Simulation summary

- rock salt NiO: RPBE (remark: in its own antiferromagnetic order) M$_{tot}$ per f.u. 0.00 μB